First-principles data

Zr₂Rh₅Si₃ [Cmc2₁, #36] by r2SCAN => orbital-resolved DOS at E_F for Zr 4d (eV⁻¹ per Zr atom) 0.55, orbital-resolved DOS at E_F for Rh 4d (eV⁻¹ per Rh atom) 0.52, orbital-resolved DOS at E_F for Si 3p (eV⁻¹ per Si atom) 0.20
Be₅Te₃Se₂ [I-4m2, #119], holes by r2SCAN+SOC => peak τ-scaled power factor σS²/τ at 300 K 4.6 ×10¹⁰ W/(m K² s), peak τ-scaled power factor σS²/τ at 600 K 15 ×10¹⁰ W/(m K² s), peak τ-scaled power factor σS²/τ at 900 K 28 ×10¹⁰ W/(m K² s)
NSe₂Cl₃ [P2₁/c, #14] by r2SCAN+rVV10 => ΔE_hull 266 meV/atom, atomization energy per atom 2.43 eV/atom, calculated density 3.12 g/cc
Mn₂Bi₃ [R-3c, #167] by r2SCAN+SOC => orbital moment per Mn atom (M ∥ c) 0.070 Bohr magnetons, Mn orbital moment for magnetization along the a axis 0.071 Bohr magnetons
Zn2SnGeN4 [I-4], (101) surface, ending in half a plane of Zn over N and Sn, from the bulk band edges by HSE06 => surface ionization potential 5.91 eV
BiTaO4 [P-1] by an optimally tuned hybrid (PBE-based, with a spin-orbit correction) => min. direct gap minus E_g (optimally tuned hybrid DFT) 0.00 eV
RbCeMnSe₃ [Cmcm, #63] by r2SCAN+rVV10 => ΔE_hull 15 meV/atom, atomization energy per atom 4.44 eV/atom, calculated density 4.70 g/cc
RhCu₃ [Pmmm, #47] by SCAN+rVV10 (remark: doubtful: it includes the strain energy of another functional's geometry) => formation energy per atom 0.07 eV/atom
ZrSiS(001)/ZnGa₂Se₄(001) junction by r2SCAN+rVV10 => d_min (film–substrate) 2.34 Å, dipole potential step across the interface -1.25 eV
Ba2BiSbTe5 [Cmc21] by HSE06 => computed E_g 0.00 eV
C₂₂H₁₈O₈Zn [C2, #5] by r2SCAN+rVV10 => ΔE_hull 152 meV/atom, atomization energy per atom 5.22 eV/atom, calculated density 1.63 g/cc
La₂MgPd₃Sb₄ [P-4m2, #115] by r2SCAN => unscreened free-electron (Drude) plasma energy 3.12 eV, smallest principal value of unscreened ħω_p 1.03 eV, lowest plasmon frequency 13.61 eV, solar absorptance at zero transmittance 50 %, daylight transmission at 10 nm thickness 26 %, hyperbolic bandwidth 0.12 eV
In₂Ga₃AlAs₆ [C222, #21] by r2SCAN => V/N 24.6 Å³ per atom
RbLuCl₃ [P6₃/mmc, #194] by HSEsol => V/N 28.3 Å³ per atom
C₁₂O₁₂Ru₄S₄ [I-43m, #217], at 4.5 GPa by TASK => computed E_g 3.18 eV
IrRh₃ [Pm-3m, #221] by BLYP => DOS within ~0.2 eV of E_F 1.284 states/eV per atom, average v_F 4.934 10⁵ m/s
Ni₅In₃Sn₂ [Cmcm, #63] by r2SCAN => DOS within ~0.4 eV of E_F 0.411 states/eV per atom
In₂Te₅ [C2/m, #12], free carriers (electrons) by r2SCAN+SOC (remark: The undoped crystal's own electrons and holes change the coefficient by 10 μV/K or more up to 10¹⁸ per cm³ at 900 K, and the second set's often at heavier doping and lower temperature too. Those values hang on the gap, and on giving electrons and holes the same relaxation time. r2SCAN usually makes a gap too narrow) => Seebeck coefficient (1e+18 cm⁻³ doping, 300 K) -385 μV/K, Seebeck coefficient (1e+19 cm⁻³ doping, 300 K) -202 μV/K, Seebeck coefficient (1e+20 cm⁻³ doping, 300 K) -90 μV/K, Seebeck coefficient (1e+21 cm⁻³ doping, 300 K) -27 μV/K
interface of BaTiO₃ with BiAl₀.₅Sc₀.₅O₃, coherently strained to (001)-oriented BaTiO₃ by a dielectric-dependent hybrid+SOC => barrier height for holes going from BaTiO₃ to BiAl₀.₅Sc₀.₅O₃ -0.165 eV, computed E_g(BaTiO₃) 3.187 eV, computed E_g(BiAl₀.₅Sc₀.₅O₃) 3.537 eV
La₈PTe₄S₃ [R-3m, #166] by r2SCAN+rVV10 => optical absorption per unit volume of a small spherical particle in water between 400 and 700 nm 16 μm²/μm³, optical absorption per unit volume of a small spherical particle in water between 700 and 1350 nm 18 μm²/μm³
AmTaO₂N [Ama2, #40] by r2SCAN => (ρλ)_max (worst transport axis) 364 ×10⁻¹⁶ Ω m²
Ca₂Sb₂S₅ [P2₁/c, #14], free carriers (electrons) by HSE06+SOC => Seebeck coefficient (1e+18 cm⁻³ doping, 300 K) -545 μV/K, Seebeck coefficient (1e+19 cm⁻³ doping, 300 K) -347 μV/K, Seebeck coefficient (1e+20 cm⁻³ doping, 300 K) -156 μV/K, Seebeck coefficient (1e+21 cm⁻³ doping, 300 K) -11 μV/K
MgF₂(101)/MnO₂(100) junction by r2SCAN+rVV10 => work of separation (WoS) 2.08 J/m^2, d_min (film–substrate) 2.00 Å, dipole potential step across the interface -1.01 eV
RbK₂TlBr₄ [P2/m, #10] by HSE06 => lowest zone-center optical phonon frequency (negative if imaginary) 30.35 cm^-1